When ordered InP0.4Sb0.6 in Immm (+2.25% shear strain between [100] and [001]) is calculated with DFT-r2SCAN, the mean distance to the nearest neighbour is 2.822 Å, the shortest distance from P to its first shell of neighbours is 2.663 Å and the longest distance from P to its first shell of neighbours is 2.927 Å.